Simulation summary

Crystal & Space group & System & Method & Result \\
\hline
CsTbHgSe3 & Cmcm & - & r2SCAN+rVV10 & nearest neighbours (Hg–Se) 2.59 Å; nearest neighbours (Tb–Se) 2.91 Å; nearest neighbours (Cs–Se) 3.60 Å \\
Ba3BiNaO6 & R-3c, #167 & - & r²SCAN & formation energy -2.29 eV/atom \\
iridium dinitride (IrN2) & P21/c, #14 & +1.2% [010] uniaxial strain & SevenNet-l3i5 (machine-learned potential) & energy relative to the unstrained cell 2.105 meV/atom; uniaxial stress, positive in tension 5.872 GPa \\
CI2Y2 & P-3m1, #164 & - & vdW-DF-cx & shear modulus (Hill average) 25.22 GPa; Young's modulus (Hill average) 62.58 GPa; elastic constant C11 122.8 GPa; elastic constant C12 32.30 GPa; elastic constant C13 10.72 GPa \\